Computed values

Compound	Symmetry	Case	Theory	Remark	Result
tetragonal Ag2Pd9Sb	P4/mmm, tetragonal	-	r2SCAN	-	average partial charge on palladium by Bader partitioning -0.12 e; average partial charge on silver by Bader partitioning 0.15 e; average partial charge on antimony by Bader partitioning 0.73 e
HPC-Bi2O3	-	electrons in the conduction band	r2SCAN + SOC	-	600 K Seebeck coefficient when doped to 1e+18 carriers per cubic centimeter -551 uV/K; 600 K Seebeck coefficient when doped to 1e+19 carriers per cubic centimeter -357 uV/K; 600 K Seebeck coefficient when doped to 1e+20 carriers per cubic centimeter -190 uV/K; 600 K Seebeck coefficient when doped to 1e+21 carriers per cubic centimeter -72 uV/K
chalcopyrite AlLiTe2	-	-	PBEsol	without LO-TO splitting	ω_max(Γ) 336 cm-1
monoclinic Ni5O8	C2/m, monoclinic	-	r2SCAN+U	-	mean atomic volume 10.3 Å^3/atom